Formula & Symmetry & Theory & Remark & Result \\
\hline
Ba2TiMnO6 & P4/mmm & DFT (LDA) & not the ground state & conventional cell volume (10 atoms) 119.1 Å³ \\
AgInW2O8 & P2/c & DFT (r2SCAN) & - & conventional cell volume 302.2 Å³; number of atoms in the cell 24; volume per atom 12.59 Å³ \\
monoclinic As$_2$LiRbSn & C2/m & r2SCAN+rVV10 & - & conventional cell volume 577.4 Å³; number of formula units Z 4 \\
Mg2PbHg2Te5 & R3m & PET-MAD-S 1.6 (machine-learned potential) & - & conventional cell volume (hexagonal axes, Z = 3) 1108 Å³ \\
B1 HfN & - & DFT-PBE & - & conventional cell volume 93.80 Å³; number of atoms in the cell 8; volume per atom 11.72 Å³ \\
rock-salt SnSe & - & DFT (r2SCAN) & - & conventional cell volume 217.7 Å³; number of formula units Z 4 \\
Ni$_2$CaGe$_2$ & I4/mmm & DFT-PBEsol & - & conventional cell volume 160.7 Å³; number of formula units Z 2 \\
LaAsO$_3$ & R3m & DFT (r2SCAN) & - & conventional cell volume (hexagonal axes) 302.6 Å³; number of atoms in the cell 15 \\
AlGa$_5$P$_5$Sb & P3m1 & GFN1-xTB (tight binding) & - & conventional cell volume (12 atoms) 279.2 Å³ \\
RuMg$_5$Cs$_6$Br$_{18}$ & P-31m & r2SCAN+rVV10 & - & conventional cell volume (30 atoms) 940.8 Å³; volume per atom 31.36 Å³ \\
Sb2Te3 & R-3m & PBE+D3(BJ) & - & conventional cell volume (hexagonal axes) 471.7 Å³; number of atoms in the cell 15; volume per atom 31.45 Å³ \\
BiMgCsBr$_6$ & P312 & DFT (r2SCAN) & - & conventional cell volume (Z = 1) 366.5 Å³; volume per atom 40.72 Å³ \\
Au$_6$PdMg & I4/mmm & PET-OMAD-S (machine-learned potential) & - & conventional cell volume (Z = 2) 264.3 Å³; volume per atom 16.52 Å³ \\
Na2CdGeSe4 & I-4 & DFT (r2SCAN) & - & conventional cell volume 457.8 Å³; number of formula units Z 2 \\
GeSi$_5$C$_6$ & Pmm2 & DFT-PBEsol & - & conventional cell volume 127.2 Å³; number of formula units Z 1 \\
Mo$_5$W$_2$Ta & I4/mmm & hybrid DFT (HSE06) & - & conventional cell volume (Z = 2) 252.2 Å³ \\